Ga2GeSe in I-42d by PET-MAD-S 1.6 (machine-learned potential) (remark: without LO-TO splitting) -> highest optical phonon frequency at Γ 300 cm^-1